We ran HSE12s on a (100) slab of potassium gadolinium telluride KGdTe₄ (space group P4/nbm) (10.1 Å film) and found that its surface electron affinity is 3.67 eV.